At the r²SCAN level, SrCr2F6 (P-31m, trigonal) (remark: another spin order may be lower) shows a magnetic moment of 8.00 μB per formula unit.
According to r²SCAN, NaVN2 (P4/nmm, tetragonal) has a net moment per formula unit of 0.00 μB.